Compound	Symmetry	Method	Result
HfSiC<sub>2</sub>	R3m	PBEsol	cell volume V (hexagonal axes, 12 atoms) 155.6 Å³
Bi<sub>2</sub>OSeCl<sub>2</sub>	P-4m2	PBEsol	cell volume V (6 atoms) 135.0 Å³; volume per atom 22.50 Å³
Cs<sub>5</sub>SiP<sub>3</sub>	Pnma	r²SCAN+rVV10	cell volume V (Z = 4) 1288 Å³
TlLa<sub>2</sub>O<sub>2</sub>	I4/mmm	PBEsol	cell volume V (Z = 2) 228.7 Å³
CuCr<sub>4</sub>AlS<sub>8</sub>	F-43m	SevenNet-l3i5 (machine-learned potential)	cell volume V 990.9 Å³; number of formula units Z 4
Rh<sub>7</sub>Li	Fm-3m	GFN1-xTB (tight binding)	cell volume V 435.7 Å³; number of atoms in the cell 32
CuAu-I-type Ga<sub>2</sub>AsSb	-	PET-OMAD-S (machine-learned potential)	cell volume V 102.1 Å³; number of formula units Z 1; volume per atom 25.53 Å³
LiCu<sub>3</sub>	P6<sub>3</sub>/mmc	PBEsol	cell volume V 364.5 Å³; number of atoms in the cell 32
CuSiP<sub>2</sub>	I-42d	optB88-vdW	cell volume V 297.4 Å³; number of formula units Z 4
AlIn2GaAs2Bi2	Pmm2	LDA	cell volume V 231.7 Å³; number of atoms in the cell 8
WP (tungsten phosphide)	P-6m2	MACE-MPA-0 (machine-learned potential)	cell volume V (Z = 1) 28.77 Å³
Cu<sub>2</sub>Si	Cmcm	r2SCAN	cell volume V 142.9 Å³; number of atoms in the cell 12; volume per atom 11.91 Å³
Zr<sub>5</sub>Nb<sub>3</sub>N<sub>8</sub>	Im-3m	PBEsol	cell volume V 721.9 Å³; number of formula units Z 4; volume per atom 11.28 Å³
AgCuSb	I4/mmm	PBEsol	cell volume V (12 atoms) 218.5 Å³; volume per atom 18.21 Å³
LuPaRh<sub>2</sub>	P2<sub>1</sub>/c	r2SCAN	cell volume V (Z = 4) 324.6 Å³
Ba<sub>4</sub>PCl<sub>5</sub>	Immm	r2SCAN	cell volume V 721.1 Å³; number of formula units Z 2